DFT-r2SCAN run on RbCuS₄ (C2/c) finished: magnetic moment = 0.00 μB/formula unit
r2SCAN+U+rVV10 run on CsNiCl3 (P63/mmc) finished: magnetic moment = 0.00 μB/formula unit
DFT-r2SCAN run on AsN₉ (P2₁/c) finished: magnetic moment = 0.00 μB/formula unit
r2SCAN+rVV10 run on Cs₂TlBiF₆ (R3̄) finished: magnetic moment = 0.00 μB/formula unit